Computed values

PtRh₃Y₃LaSbTe₃ in #160 by AMSET without the carriers' screening of phonons (r²SCAN's bands fitted to HSE06's, with spin-orbit coupling) => AMSET hole drift mobility at T = 600 K 265 cm² V⁻¹ s⁻¹, p-type PF_max (AMSET, 600 K) 32.3 μW/(cm K²), thermoelectric power from AMSET for 10¹⁹ holes/cm³ at 600 K 278 uV/K, maximum p-type thermoelectric figure of merit at 600 K (assumed κ_L) 1.11, μ_h (AMSET, 600 K, second-best axis) 265 cm² V⁻¹ s⁻¹, intrinsic hole–polar-phonon scattering rate at 600 K 23.5 per ps
WAu₄O₅ in #82, temperature: 600, bands: hse06, carriers: holes, doping: 19 by AMSET without the carriers' screening of phonons (r²SCAN's bands fitted to HSE06's, with spin-orbit coupling) => AMSET hole drift mobility at T = 600 K 4 cm² V⁻¹ s⁻¹, μ_h (AMSET, 600 K, second-best axis) 1 cm² V⁻¹ s⁻¹, relative contribution of polar optical phonons to hole scattering in the pure crystal at 600 K 64 %, intrinsic hole–polar-phonon scattering rate at 600 K 119.7 per ps, μ_p from AMSET at 600 K and 10¹⁹ holes/cm³ 3 cm² V⁻¹ s⁻¹, AMSET electrical conductivity at 600 K for a hole concentration of 10¹⁹ cm⁻³ 5 S/cm